Computed values

Nb3Ir (space group Pm-3n) was studied in DFT-PBEsol, where its lowest optical phonon frequency at Γ (imaginary shown as negative) equals 109.9 1/cm, its average linear CTE at room temperature equals 5.419 10⁻⁶/K, its mean Gruneisen parameter ⟨γ⟩ (300 K) equals 1.634, its heat capacity at constant pressure (300 K) equals 97.04 J/(mol K) and its entropy S at T = 298.15 K equals 132.76 J/(mol K).

Within DFT-PBEsol, A15 W is found to have a lowest optical phonon frequency at Γ (imaginary shown as negative) of 99.89 1/cm, an average linear CTE at room temperature of 4.311 10⁻⁶/K, a mean Gruneisen parameter ⟨γ⟩ (300 K) of 1.661, a heat capacity at constant pressure (300 K) of 24.19 J/(mol K) and an entropy S at T = 298.15 K of 34.04 J/(mol K). As measured, W (bcc, Im-3m) has a Grüneisen parameter of 1.62 (298 K, from expansion, compressibility and heat capacity), a heat capacity of 23.9 J/(mol K) (293 K) and a standard entropy of 33.5 J/(mol K) (298 K). As measured, W (phase not stated) has a linear thermal expansion coefficient of 4.5 10⁻⁶/K (mean, mostly over 0-100 C).

Sc2YAlO6 (space group R-3) was studied in PET-OMAD-S (machine-learned potential), where its lowest optical phonon frequency at Γ (imaginary shown as negative) equals 144.1 1/cm, its average linear CTE at room temperature equals 5.408 10⁻⁶/K, its mean Gruneisen parameter ⟨γ⟩ (300 K) equals 0.884, its heat capacity at constant pressure (300 K) equals 190.5 J/(mol K) and its entropy S at T = 298.15 K equals 164.0 J/(mol K).

WRh (space group #123) was studied in DFT-PBEsol, where its lowest optical phonon frequency at Γ (imaginary shown as negative) equals 141.8 1/cm, its average linear CTE at room temperature equals 6.380 10⁻⁶/K, its linear thermal expansion coefficient perpendicular to the c axis at room temperature equals 5.586 10⁻⁶/K, its linear expansion coefficient α∥c at room temperature equals 7.966 10⁻⁶/K, its mean Gruneisen parameter ⟨γ⟩ (300 K) equals 2.248 and its heat capacity at constant pressure (300 K) equals 48.66 J/(mol K).

Cu2AgAlS4 (space group I-42m) was studied in DFT-PBEsol, where its lowest optical phonon frequency at Γ (imaginary shown as negative) equals 63.53 1/cm, its average linear CTE at room temperature equals 4.619 10⁻⁶/K, its mean Gruneisen parameter ⟨γ⟩ (300 K) equals 0.585, its heat capacity at constant pressure (300 K) equals 182.96 J/(mol K) and its entropy S at T = 298.15 K equals 246.96 J/(mol K).

ZrO2 (space group P42/nmc) (at 10 GPa) was studied in DFT-PBEsol, where its lowest optical phonon frequency at Γ (imaginary shown as negative) equals 152.4 1/cm, its average linear CTE at room temperature equals 7.412 10⁻⁶/K, its linear thermal expansion coefficient perpendicular to the c axis at room temperature equals 6.876 10⁻⁶/K, its linear expansion coefficient α∥c at room temperature equals 8.486 10⁻⁶/K, its mean Gruneisen parameter ⟨γ⟩ (300 K) equals 1.843 and its heat capacity at constant pressure (300 K) equals 55.86 J/(mol K). In experiments on ZrO2 (tetragonal, P42/nmc) at ambient pressure, the linear thermal expansion coefficient is 10 10⁻⁶/K (ceramic, yttria-stabilised (Y-TZP)), the linear thermal expansion coefficient is 11.4 10⁻⁶/K (along c, yttria-stabilised) and the heat capacity is 51.6 J/(mol K) (ceramic, 298 K).

Within PET-OMAD-S (machine-learned potential), Al2CO (space group I-42d) is found to have a lowest optical phonon frequency at Γ (imaginary shown as negative) of 250.6 1/cm, an average linear CTE at room temperature of 4.868 10⁻⁶/K, a mean Gruneisen parameter ⟨γ⟩ (300 K) of 0.920, a heat capacity at constant pressure (300 K) of 67.56 J/(mol K) and an entropy S at T = 298.15 K of 53.00 J/(mol K).

ScIrSn (space group #216) was studied in DFT-r2SCAN, where its lowest optical phonon frequency at Γ (imaginary shown as negative) equals 130.8 1/cm, its average linear CTE at room temperature equals 8.787 10⁻⁶/K, its mean Gruneisen parameter ⟨γ⟩ (300 K) equals 1.744, its heat capacity at constant pressure (300 K) equals 74.97 J/(mol K) and its entropy S at T = 298.15 K equals 116.16 J/(mol K).